Calculated properties

Within r2SCAN+rVV10, GaSe on BiTeBr is found to have an interlayer binding energy of 10.54 meV Å⁻² and a vdW gap width of 3.502 Å.
Within HSE06 + spin-orbit coupling, free carriers (electrons) in triclinic Zn(AsF6)2 (No. 2) is found to have a maximum PF/τ at 300 K of 3.6 ×10¹⁰ W/(m K² s), a maximum PF/τ at 600 K of 9.8 ×10¹⁰ W/(m K² s) and a maximum PF/τ at 900 K of 17 ×10¹⁰ W/(m K² s).
Within r2SCAN, triclinic AgAlSi3O8 (No. 2) is found to have an average electron effective mass of 0.55 m_e.
monoclinic Co3ZrO5 (No. 14) was studied in r2SCAN+U, where its calculated smallest direct band-gap energy E_g,dir equals 2.65 eV.
Mg3Rh4Sn4 (Immm) was studied in r2SCAN, where its shortest Rh–Sn bond length equals 2.60 Å and its shortest Mg–Rh bond length equals 2.81 Å.
orthorhombic Ti2PtSi2 (No. 71) was studied in r2SCAN, where its formation energy per atom equals -0.88 eV per atom.
monoclinic Pb4O2SBr2 (No. 12) was studied in r2SCAN+rVV10 shifted to the HSE06 gap, where its real part of the refractive index at 589 nm with the electric field 48° off the a axis equals 2.60, its RI at 589 nm (along b) equals 2.80 and its refractive index at 589 nm at 29° to the c axis equals 2.86.
orthorhombic Ba2YFeO5 (No. 36) was studied in r2SCAN+U, where its maximum sphere-projected spin moment equals 3.66 μB and its energy difference E_non-AM − E_AM between the most stable non-altermagnetic and altermagnetic orders equals -82 meV per magnetic atom.
Within r2SCAN, orthorhombic Nb3Ni2Pt3 (No. 71) is found to have a formation energy per atom of -0.51 eV per atom.
orthorhombic Y6O (No. 62) was studied in r2SCAN, where its shear elastic modulus equals 29.0 GPa, its Young's modulus E equals 73.3 GPa, its Poisson's ratio σ equals 0.27, its mass per unit volume equals 4.67 g/cm³, its inverse volume compressibility equals 52.3 GPa and its universal anisotropy index A^U equals 0.24.
Within r2SCAN+U, monoclinic Ga2TiF8 (No. 12) is found to have a calculated bandgap of 2.35 eV.
Within MACE-MPA-0 (machine-learned potential), monoclinic LaCl2I (No. 11) is found to have a Hill-averaged shear modulus G_H of 15.02 GPa, an aggregate Young's modulus Y (VRH) of 37.93 GPa, an ω_max(Γ) of the simulation cell of 213.4 cm^-1, a polycrystalline Poisson's ratio ν (Hill average) of 0.263, a longitudinal sound velocity v_l (polycrystalline) of 3.224 km/s and a shear sound speed (polycrystalline) of 1.828 km/s.